{"formula": "La2SbTe", "sg": "Pmmn", "xc": "r2SCAN+rVV10", "energy above hull (E_hull) [meV per atom]": 0.0, "cohesive energy per atom [eV per atom]": 5.16, "D(EF) [per eV per atom]": 0.45, "γ_bare [mJ/(mol K²)]": 4.20, "ρ_calc [g/cm^3]": 6.38, "formation energy per atom including spin-orbit coupling [eV per atom]": -1.720}
{"formula": "Ta3TiN4", "sg": "Pm-3m", "xc": "r2SCAN", "energy above hull (E_hull) [meV per atom]": 265, "cohesive energy per atom [eV per atom]": 7.20, "D(EF) [per eV per atom]": 0.42, "γ_bare [mJ/(mol K²)]": 7.84, "ρ_calc [g/cm^3]": 12.95, "formation energy per atom including spin-orbit coupling [eV per atom]": -1.232}